When B$_5$InN$_3$P$_3$ in Cm is calculated with r2SCAN meta-GGA, the conventional cell volume is 271.5 Å³ and the number of atoms in the cell is 24.
We ran r2SCAN meta-GGA on Ag$_5$Au$_7$ in C2/m and found that its conventional cell volume is 418.0 Å³, its number of atoms in the cell is 24 and its volume per atom is 17.42 Å³.
When CsRb3TeSe in I212121 is calculated with SevenNet-0 (machine-learned potential), the conventional cell volume is 1215 Å³ and the number of atoms in the cell is 24.
We ran PET-OMat-S (machine-learned potential) on Ag$_4$La$_3$Sc in Im-3m and found that its conventional cell volume (Z = 2) is 420.4 Å³.
We ran HSE06 hybrid DFT on Cd$_2$Se$_3$Zn in Cm and found that its conventional cell volume is 324.0 Å³ and its number of atoms in the cell is 12.
We ran PET-OMAD-S (machine-learned potential) on Au$_7$Pd$_2$ in P-31m and found that its conventional cell volume (9 atoms) is 147.2 Å³.
When LaNi in P63/mmc is calculated with r2SCAN meta-GGA, the conventional cell volume (4 atoms) is 92.09 Å³ and the volume per atom is 23.02 Å³.
We ran PET-OMat-S (machine-learned potential) on Ba2Ca4AlPb in P-1 and found that its conventional cell volume (Z = 2) is 644.1 Å³ and its volume per atom is 40.25 Å³.